First-principles data

According to r2SCAN+U, MnP2O7 (P-1) has a shear modulus of elasticity of 50.3 GPa, an elastic modulus (E) of 125 GPa, a Poisson ratio of 0.24, a density of 3.22 g cm⁻³, a bulk modulus (K) of 73.6 GPa and a universal anisotropy factor AU of 2.3.